DFT results

Formula, Space group, Case, Theory, Result
monoclinic SrAl2O4, -, -, an estimate of Ce³⁺'s light (r2SCAN+U ΔSCF and a learned potential's force constants), estimated Ce³⁺ Stokes shift 0.35 eV; estimated spectral width of each of the two luminescence bands of trivalent cerium at 300 K 241 meV
triclinic Cu3 La7 O16 Sr1 Zn1, P1, -, r2SCAN, hole effective mass m_h* at 11° from [100] 3.1 mₑ; m*_h (13° off [01−1]) 3.5 mₑ; m*_h (15° off [011]) 14 mₑ
orthorhombic B6 Ru1 Tm2, Pbam, -, r2SCAN, average Bader volume of Tm 12.4 Å³; average Bader volume of Ru 14.4 Å³; average Bader volume of B 8.9 Å³
AgGaTe1.8S0.2, I-42d, random alloy, HSE06, calculated energy gap including spin-orbit interaction 1.10 eV; calculated bowing constant of the band gap 1.16 eV; optical bowing coefficient including spin–orbit interaction 1.08 eV
orthorhombic Pd3 Zn1, Pmmn, -, r2SCAN, C_abs/V of a small sphere in water (400–700 nm) 18 μm²/μm³; C_abs/V of a small sphere in water (700–1350 nm) 4.5 μm²/μm³
orthorhombic Ru2 V1 Zn1, Cmcm, -, r2SCAN, ε_2 at 3 eV excluding the intraband (Drude) term 25; ε_2 at 5 eV excluding the intraband (Drude) term 7.8
trigonal B1 Co2 Pd6, P-3m1, -, r2SCAN, cell volume per atom 13.8 Å³/atom
W2SeS3, P-6m2, at 600 K, r2SCAN+rVV10, frequency at 50% cumulative lattice thermal conductivity 102 cm-1; frequency at 90% cumulative lattice thermal conductivity 142 cm-1
trigonal Ba3 La1 O9 Pu2, P3m1, -, r2SCAN+U, enthalpy of formation -3.29 eV per atom
Cs3Y3ZrS8, R-3m, -, r2SCAN+rVV10 shifted to the HSE06 gap, n(0) 2.20; ε_inf 4.84; refractive index n (λ = 589 nm) 2.33; long-wavelength Δn 0.101; Δn(589 nm) 0.137; direct-transition absorption onset at α = 1 × 10⁴ cm⁻¹ 3.08 eV
rhombohedral Au4 Ga1 Mg1 Sc2, R-3m, -, r2SCAN, width of the photon-energy range with hyperbolic dispersion 0.00 eV; average interband ε₂ between 800 and 2500 nm 46
monoclinic CrCmO4Cl, C2/m, -, r2SCAN, cell volume per atom 17.0 Å³/atom